Formula, Space group, Case, Functional, Remark, net spin moment [μ_B/atom]
Rb4CePa3O12, Im-3m, -, r²SCAN, -, 0.00
CaCoOTe, P6_3mc, -, r²SCAN+rVV10, -, 0.00
Mg3MoO6, R3, -, r²SCAN+U, -, 0.00
PuI3 (plutonium triiodide), -, two-dimensional structure, PBEsol+U, -, 1.25
CaAgZnF6, P42nm, -, r²SCAN, -, 0.00
Co2V2O7 (cobalt pyrovanadate), P2_1/c, -, r²SCAN+U, -, 0.00
Cr8Ru, I4/mmm, -, r²SCAN, -, 0.00
FeMnO3, P2_1/m, P = 12 GPa, PBEsol+SOC, -, 1.40
inverse trirutile Mn2TeO6, P2_1/c, -, r²SCAN, the magnetic order is undecided, 0.00
HfIrCoAl, F-43m, "(110) surface, 6.5 Å film", GGA-PBEsol, -, 0.00
FePd3Pt4, I4/mmm, -, r²SCAN, -, 0.78
Sc2MoO5, Pnnm, -, r²SCAN, -, 0.00